Calculated properties

Formula  Symmetry  Theory  Result
Ca3BiBr3  Pm-3m  r²SCAN+rVV10  mean Bader effective charge QB of Ca 1.49 e; mean Bader effective charge QB of Bi -1.93 e; mean Bader effective charge QB of Br -0.85 e
Sr2MnWO6  C2/m  r²SCAN+U  mean Bader effective charge QB of Sr 1.64 e; mean Bader effective charge QB of Mn 1.57 e; mean Bader effective charge QB of W 3.17 e; mean Bader effective charge QB of O -1.34 e
Y3Ni4Zn4  Immm  r²SCAN  mean Bader effective charge QB of Y 1.64 e; mean Bader effective charge QB of Ni -0.96 e; mean Bader effective charge QB of Zn -0.27 e
KCd4Sb3  R-3m  r²SCAN+rVV10  mean Bader effective charge QB of K 0.78 e; mean Bader effective charge QB of Cd 0.36 e; mean Bader effective charge QB of Sb -0.74 e
Sr2MnRh3Ge4  P-4m2  r²SCAN  mean Bader effective charge QB of Sr 1.39 e; mean Bader effective charge QB of Mn 0.55 e; mean Bader effective charge QB of Rh -0.84 e; mean Bader effective charge QB of Ge -0.20 e
Ca2BN2F  Pnma  r²SCAN  mean Bader effective charge QB of Ca 1.58 e; mean Bader effective charge QB of B 2.09 e; mean Bader effective charge QB of N -2.19 e; mean Bader effective charge QB of F -0.87 e
Mg2Pt2Ga3  C2/m  r²SCAN  mean Bader effective charge QB of Mg 1.61 e; mean Bader effective charge QB of Pt -1.96 e; mean Bader effective charge QB of Ga 0.24 e
MnCo  Imma  r²SCAN  mean Bader effective charge QB of Mn 0.40 e; mean Bader effective charge QB of Co -0.40 e
La2FeGa2Ge4  I4/mmm  r²SCAN  mean Bader effective charge QB of La 1.42 e; mean Bader effective charge QB of Fe 0.29 e; mean Bader effective charge QB of Ga -0.24 e; mean Bader effective charge QB of Ge -0.66 e
C6H8O4  P1  r²SCAN+rVV10  mean Bader effective charge QB of C 0.50 e; mean Bader effective charge QB of H 0.22 e; mean Bader effective charge QB of O -1.19 e
Ti2TaPb  P4/mmm  r²SCAN  mean Bader effective charge QB of Ti 0.91 e; mean Bader effective charge QB of Ta -0.72 e; mean Bader effective charge QB of Pb -1.09 e
Ba4Ag3  R-3m  r²SCAN  mean Bader effective charge QB of Ba 1.04 e; mean Bader effective charge QB of Ag -1.39 e
CsAg3HfS4  P-43m  r²SCAN+rVV10  mean Bader effective charge QB of Cs 0.83 e; mean Bader effective charge QB of Ag 0.37 e; mean Bader effective charge QB of Hf 2.04 e; mean Bader effective charge QB of S -1.00 e
Ba2O(OH)2  C2/m  r²SCAN  mean Bader effective charge QB of Ba 1.56 e; mean Bader effective charge QB of O -1.42 e; mean Bader effective charge QB of H 0.57 e
GdFeSi  P4/nmm  r²SCAN  mean Bader effective charge QB of Gd 1.21 e; mean Bader effective charge QB of Fe 0.02 e; mean Bader effective charge QB of Si -1.22 e
C16H14N4  P21/c  r²SCAN+rVV10  mean Bader effective charge QB of C 0.10 e; mean Bader effective charge QB of H 0.06 e; mean Bader effective charge QB of N -0.63 e
KCaCu2Cl6  P-1  r²SCAN+U+rVV10  mean Bader effective charge QB of K 0.87 e; mean Bader effective charge QB of Ca 1.60 e; mean Bader effective charge QB of Cu 0.82 e; mean Bader effective charge QB of Cl -0.68 e
Rb5AuO  C2/c  r²SCAN  mean Bader effective charge QB of Rb 0.59 e; mean Bader effective charge QB of Au -1.12 e; mean Bader effective charge QB of O -1.51 e
Ba3Ga3TaSi2O14  P321  r²SCAN  mean Bader effective charge QB of Ba 1.66 e; mean Bader effective charge QB of Ga 1.98 e; mean Bader effective charge QB of Ta 3.06 e; mean Bader effective charge QB of Si 3.30 e; mean Bader effective charge QB of O -1.47 e
Ca8Rh2In  C2  r²SCAN  mean Bader effective charge QB of Ca 1.09 e; mean Bader effective charge QB of Rh -3.09 e; mean Bader effective charge QB of In -2.53 e
Ba8RhPtAu2  P2/m  r²SCAN  mean Bader effective charge QB of Ba 0.91 e; mean Bader effective charge QB of Rh -2.01 e; mean Bader effective charge QB of Pt -1.91 e; mean Bader effective charge QB of Au -1.69 e
Ag2PoBr8  C2/m  r²SCAN+rVV10  mean Bader effective charge QB of Ag 0.51 e; mean Bader effective charge QB of Po 1.64 e; mean Bader effective charge QB of Br -0.33 e
BaMgGa  P-62m  r²SCAN  mean Bader effective charge QB of Ba 1.07 e; mean Bader effective charge QB of Mg 1.01 e; mean Bader effective charge QB of Ga -2.08 e
RuRh2Pd  R-3m  r²SCAN  mean Bader effective charge QB of Ru 0.18 e; mean Bader effective charge QB of Rh -0.05 e; mean Bader effective charge QB of Pd -0.09 e